First-principles data

compound	space group	theory	remark	result
lanthanum oxide bromide	P4/nmm	revTPSS	-	cell volume V (Z = 2) 128.0 Å³; volume per atom 21.33 Å³
RbVOBr4	C2	r2SCAN+D3(BJ)	doubtful: two programs disagree under rev-vdW-DF2	unit-cell volume 388.8 Å³; number of atoms in the cell 14
Na2Si2Se5	Cmcm	PET-OMat-S+D3(BJ) (machine-learned potential)	-	unit cell volume (Z = 8) 1854 Å³
C5H5NO3	P-1	r2SCAN+D3(BJ)	-	cell volume V (28 atoms) 257.7 Å³
AuCu3-type In3Sc	-	optB88-vdW	-	cell volume (4 atoms) 93.96 Å³
Ru5CdSr18Na6O36	P-3	DFT (r2SCAN)	-	conventional cell volume (Z = 1) 932.6 Å³; volume per atom 14.13 Å³
EuMoO3	Pm-3m	DFT (PBE)	-	conventional cell volume (5 atoms) 63.55 Å³
BiNaTe2	R-3m	DFT (r2SCAN)	-	unit cell volume (hexagonal axes, Z = 3) 396.2 Å³
Ru4C2SSe	P-6m2	DFT (LDA)	-	volume of the conventional unit cell 99.62 Å³; number of formula units Z 1
Cu2Ge3O8	C2/m	hybrid DFT (HSE06)	not the ground state	unit-cell volume 267.8 Å³; number of atoms in the cell 26
Bi6Cd4Mg5	C2/m	DFT (r2SCAN)	-	unit cell volume 895.8 Å³; number of formula units Z 2
AgSbBr4	I-4m2	r2SCAN+rVV10	-	conventional cell volume 366.1 Å³; number of atoms in the cell 12